r²SCAN predicts that orthorhombic praseodymium gallate has a bulk modulus B0 of 183 GPa.

r²SCAN+rVV10 gives C22H26Cd2N8O18 [P-1] a me* of 8.60 mₑ.